- Pb4CsAs3 (P4/mmm, No. 123): PET-OMat-S (machine-learned potential) unit-cell volume 291.6 Å³, number of atoms in the cell 8
- EuCuGa3 (I4mm): DFT (PBEsol) (remark: not the ground state) unit cell volume (10 atoms) 181.9 Å³, volume per atom 18.19 Å³
- Cr3B4 (Immm, No. 71): r2SCAN meta-GGA conventional cell volume (14 atoms) 114.8 Å³
- GaPdSr2 (R3m, No. 160): optB86b-vdW unit cell volume (hexagonal axes) 395.0 Å³, number of formula units Z 3
- RhMn2B2 (Cmmm, No. 65): DFT (PBEsol) cell volume 93.03 Å³, number of formula units Z 2
- ZnRuNbHf (I4/mmm, No. 139): HSE06 hybrid DFT unit-cell volume 265.8 Å³, number of formula units Z 4
- Zn2Co3Mg (P-62m, No. 189): r2SCAN meta-GGA unit cell volume 76.32 Å³, number of formula units Z 1
- Ti6BC3 (Amm2): r2SCAN meta-GGA cell volume V (Z = 2) 218.0 Å³
- Be7BP3 (I2_13, No. 199): r2SCAN meta-GGA cell volume 996.2 Å³, number of formula units Z 8
- LuAu2 (I4/mmm): r2SCAN meta-GGA volume of the unit cell (6 atoms) 119.1 Å³
- Zn2Si2SbPAs2 (C2, No. 5): PET-OMAD-S (machine-learned potential) unit cell volume 350.6 Å³, number of atoms in the cell 16
- Hg2Pb3Te5 (R-3m, No. 166): PET-MAD-S 1.6 (machine-learned potential) cell volume V (hexagonal axes) 971.3 Å³, number of atoms in the cell 30, volume per atom 32.38 Å³
- CrMoTa2N4 (P-6m2, No. 187): HSE06 hybrid DFT unit cell volume (8 atoms) 77.78 Å³
- NbScO4 (C2/m, No. 12): HSE06 hybrid DFT volume of the unit cell 326.4 Å³, number of formula units Z 4, volume per atom 13.60 Å³
- Ag2K2F5 (C2/m, No. 12): r2SCAN meta-GGA unit cell volume (Z = 2) 318.1 Å³
- Sn2ZrCu2Ca (R3m, No. 160): DFT (PBE) cell volume V (hexagonal axes, 18 atoms) 392.5 Å³
- monoclinic InSe: r2SCAN+D3(BJ) volume of the unit cell (8 atoms) 214.9 Å³
- body-centered cubic Zr: r2SCAN meta-GGA unit cell volume 45.84 Å³, number of atoms in the cell 2
- NbSnPb2O6 (R3m, No. 160): SOGGA unit cell volume (hexagonal axes) 416.3 Å³, number of formula units Z 3
- LaIr3B2 (P6/mmm): r2SCAN+rVV10 cell volume V (Z = 1) 82.62 Å³
- SnSc4O8 (C2/m, No. 12): SevenNet-l3i5 (machine-learned potential) conventional cell volume 342.6 Å³, number of atoms in the cell 26
- LaNiGa (P4/nmm): DFT (PBEsol) unit cell volume 114.8 Å³, number of formula units Z 2, volume per atom 19.13 Å³
- GeNb3S6 (P63/mcm): r2SCAN meta-GGA cell volume V (Z = 2) 396.4 Å³
- Cu3Au-type SnPt3: revPBE unit cell volume 67.67 Å³, number of formula units Z 1